First-principles data

At the r2SCAN with HSE06 band edges level, H in an interstitial position (H$_\text{i}$) in CdAg$_2$SiSe$_2$S$_2$ in C2 (under the most favorable growth conditions for the defect) shows an E$_{form}$ at the VBM (q = +1) of 0.53 eV and an E$_{form}$ at the VBM (q = -1) of 3.03 eV.

According to DFT (r2SCAN), PdNiLa$_2$Ge$_2$ in P$\bar{6}$m2 has an interband contribution to ε$_2$ at 0.5 eV of 37, an interband contribution to ε$_2$ at 0.75 eV of 48, an interband contribution to ε$_2$ at 1 eV of 37, an interband contribution to ε$_2$ at 1.25 eV of 22, an interband contribution to ε$_2$ at 1.5 eV of 20 and an interband contribution to ε$_2$ at 2 eV of 9.1.

According to DFT (PBEsol), Hf3NbC4 in P4/mmm has a lowest zone-center optical phonon frequency (negative if imaginary) of 115.4 cm^-1, a basal-plane ρ$_e$-ph at 300 K of 21.55 micro-ohm cm, a ρ$_c$ (phonon-limited, 300 K) of 15.34 micro-ohm cm, a λ$_{ep}$ of 0.441 and a mean free path of electrons at 300 K of 8.557 nm.

At the r2SCAN+U level, V$_5$Sr$_3$O$_{12}$ in I4$_1$/acd shows a conduction-band effective mass of 21.00 m0.